First-principles data

In replacing Ge or Si at the interface between Si0.75Ge0.25 and the Si(110) substrate (2D concentration of 1.19×10¹⁴ atoms per cm²) was studied in HSE06 (remark: the alloy is an ordered stand-in), where its total energy with the impurity replacing Si in the interior of Si minus that with it at the main interface site equals 0.13 eV, its energy change on moving the impurity from the main interface site to the Si site in the first atomic layer of Si0.75Ge0.25 equals 0.01 eV, its energy for Si-site substitution in the second Si0.75Ge0.25 atomic layer with respect to the main interfacial site equals 0.00 eV and its energy at the Si site in bulk Si0.75Ge0.25 relative to the main interface site equals -0.02 eV.

Within r²SCAN, substitutional La on the Ni site at the NiGe(101)/Ge(111) interface (2D concentration of 1.79×10¹⁴ atoms per cm²) (remark: another sort of site lies lower; a lone dopant may differ; an idealized interface; this method failed its lab check) is found to have an energy of an interstitial at the interface relative to the main interface site of -0.43 eV, a relative energy of the impurity substituting for Ni at the interface, referenced to the main interface site of 0.75 eV, an energy for Ni-site substitution in the second NiGe atomic layer with respect to the main interfacial site of 0.00 eV, an energy at the Ge site in bulk NiGe relative to the main interface site of 1.91 eV and an energy at the Ni site in bulk NiGe relative to the main interface site of 3.30 eV.

Within r²SCAN, C in place of Ge or Si at the interface of Si0.5Ge0.5 on Si(110) (1.19×10¹⁴ per cm²) (remark: the alloy is an ordered stand-in) is found to have an energy at the Si site in bulk Si0.5Ge0.5 relative to the main interface site of 0.21 eV.

Within r²SCAN, substitutional Zr on the Ti site at the Ti5Si3(10-11)/Si(001) interface (2D concentration of 1.69×10¹⁴ atoms per cm²) (remark: the contact is strongly strained; an idealized interface; this method failed its lab check) is found to have an E_rel of an interstitial in bulk Si vs. the main interface site of 3.80 eV, an energy change on moving the impurity from the main interface site to the Ti site in the first atomic layer of Ti5Si3 of 0.00 eV, an energy on the Ti site in the third Ti5Si3 atomic layer relative to the main interface site of 0.34 eV, an energy with respect to the main interfacial site when substituting for titanium in the fourth atomic layer of Ti5Si3 of 0.44 eV and an energy at the Ti site in bulk Ti5Si3 relative to the main interface site of 0.31 eV.